Calculated properties

Nb2Ru6B (niobium ruthenium boride) (Fm-3m, cubic)
functional: SCAN+rVV10
unit cell volume (Z = 4): 487.2 Å³
volume per atom: 13.53 Å³

Hg2S5SeTe4Zn8 (R3m, rhombohedral)
functional: PET-OMAD-S (machine-learned potential)
unit cell volume (hexagonal axes): 1432 Å³
number of atoms in the cell: 60

intermetallic CsAlBi4 (Pnma, orthorhombic)
functional: r²SCAN+rVV10
unit cell volume: 921.1 Å³
number of atoms in the cell: 24
volume per atom: 38.38 Å³

half-Heusler AlGeLi
functional: PET-MAD-S 1.6 (machine-learned potential)
unit cell volume: 212.9 Å³
number of atoms in the cell: 12
volume per atom: 17.75 Å³

Ta7Pt (I4/mmm)
functional: r2SCAN meta-GGA
unit cell volume (16 atoms): 279.9 Å³

Li2F3 (R-3c)
functional: DFT (PBEsol)
unit cell volume (hexagonal axes): 282.5 Å³
number of formula units Z: 6

intermetallic MgZn2Ir (Fm-3m, cubic)
functional: r2SCAN meta-GGA
unit cell volume: 230.6 Å³
number of formula units Z: 4

TaTiSi2 (Amm2)
functional: HSE06 hybrid DFT
unit cell volume: 118.3 Å³
number of atoms in the cell: 8

Ge2O8SiSn (Immm, orthorhombic)
functional: rigid-ion Morse (force field)
unit cell volume (24 atoms): 235.4 Å³

ScTi3N4 (Pm-3m)
functional: SevenNet-0 (machine-learned potential)
unit cell volume (Z = 1): 80.10 Å³

NaNd(CO3)2 (Pmc21)
functional: r2SCAN meta-GGA
unit cell volume: 241.0 Å³
number of formula units Z: 2

Ni12Ga4C3 (nickel gallium carbide) (Im-3m, cubic)
functional: r2SCAN meta-GGA
unit cell volume: 403.9 Å³
number of atoms in the cell: 38